## monoclinic ZrO2, Cl_O–N_O complex
DFT-HSE06 results
remark: Cl_O–N_O(+5) may not be converged
magnetic moment (q = +5): 1 μB

## corundum (Al2O3), C_Al–V_O complex
DFT-HSE06 results
remark: C_Al–v_O(-2) can rearrange into a lower defect; C_Al–v_O can rearrange into a lower defect
magnetic moment (q = -2): 1 μB

## rutile (TiO2), H_i
DFT-HSE06 results
remark: sensitive to the host's soft mode
magnetic moment (q = +1): 0 μB
magnetic moment (q = 0): 1 μB

## 2H-MoS2 (P63/mmc), O on S's site next to W on Mo's site
DFT-HSE06 results
magnetic moment (q = 0): 0 μB

## ordered Hf0.5Zr0.5O2 (Pc, monoclinic), Sr_Hf–W_Hf complex, chemically ordered alloy
DFT-HSE06 results
remark: some electrons of Sr_Hf–W_Hf(-5) may be the host's own; Sr_Hf–W_Hf(-5) may not be converged
magnetic moment (q = -5): 1 μB

## beta-Ga2O3 (C2/m, monoclinic), Al_Ga–Mg_Ga complex
DFT-HSE06 results
magnetic moment (q = +1): 2 μB
magnetic moment (q = 0): 1 μB
magnetic moment (q = -1): 0 μB

## quartz (SiO2) (P3221, trigonal), C_Si–C_Si complex
DFT-HSE06 results
remark: the host may rearrange around C_Si–C_Si(-2); some electrons of C_Si–C_Si(-2) may be the host's own
magnetic moment (q = -2): 0 μB

## cubic Y2O3 (Ia-3, cubic), Hf_Y–V_Y complex
DFT-HSE06 results
remark: the host may rearrange around Hf_Y–v_Y(+1)
magnetic moment (q = +1): 1 μB

## cubic BAs (F-43m, cubic), C_As–C_As complex
DFT-HSE06 results
magnetic moment (q = 0): 0 μB
magnetic moment (q = -2): 0 μB

## cubic ZnSe, Cl_Se–N_Se complex
DFT-HSE06 results
magnetic moment (q = 0): 0 μB

## rutile SnO2, Al_Sn–Sb_Sn complex
DFT-HSE06 results
magnetic moment (q = +1): 1 μB
magnetic moment (q = 0): 0 μB

## bixbyite In2O3, Si_In–O_i complex
DFT-HSE06 results
magnetic moment (q = +3): 0 μB
magnetic moment (q = +2): 1 μB
magnetic moment (q = +1): 0 μB
magnetic moment (q = -1): 0 μB

## quartz-type GeO2, F_O–V_Ge complex
DFT-HSE06 results
remark: F_O–v_Ge can rearrange into a lower defect
magnetic moment (q = 0): 1 μB
magnetic moment (q = -1): 0 μB

## zinc-blende AlAs, O_As–V_As complex
DFT-HSE06 results
remark: the host may rearrange around O_As–v_As(+1); O_As–v_As can rearrange into a lower defect
magnetic moment (q = +1): 1 μB

## Ge-I, P_Ge
DFT-HSE06 results
magnetic moment (q = +1): 0 μB

## 2H-WSe2 (P63/mmc), Nb on W's site next to a vacancy of Se
DFT-HSE06 results
magnetic moment (q = -1): 0 μB

## β-Si3N4 (P63/m, hexagonal), Si_N–Ti_Si complex
DFT-HSE06 results
remark: another spin is within 0.1 eV
magnetic moment (q = +2): 3 μB

## zinc-blende GaAs (F-43m, cubic), Ga_As–N_As complex
DFT-HSE06 results
magnetic moment (q = +1): 1 μB
magnetic moment (q = -1): 1 μB
magnetic moment (q = -2): 0 μB

## baddeleyite-type HfO2, Ba_Hf–Nb_Hf complex
DFT-HSE06 results
remark: the host may rearrange around Ba_Hf–Nb_Hf(+1)
magnetic moment (q = +1): 0 μB

## HfSiO4 (I41/amd), F on O's site next to N on O's site
DFT-HSE06 results
magnetic moment (q = +3): 1 μB
magnetic moment (q = +2): 0 μB
magnetic moment (q = +1): 1 μB
magnetic moment (q = 0): 0 μB

## bixbyite Sc2O3, Zr_Sc–Zr_Sc complex
DFT-HSE06 results
magnetic moment (q = +2): 0 μB
magnetic moment (q = 0): 0 μB
magnetic moment (q = -1): 1 μB
magnetic moment (q = -2): 0 μB

## cubic InP (F-43m, cubic), S_P–V_In complex
DFT-HSE06 results
remark: S_P–v_In(+1) can rearrange into a lower defect; S_P–v_In can rearrange into a lower defect
magnetic moment (q = +1): 1 μB

## wurtzite GaN (P63mc), vacancy of Ga next to interstitial H
DFT-HSE06 results
magnetic moment (q = -1): 1 μB
magnetic moment (q = -2): 0 μB

## rhombohedral AlLaO3, Ca_La–Si_Al complex
DFT-HSE06 results
magnetic moment (q = +1): 1 μB
magnetic moment (q = 0): 0 μB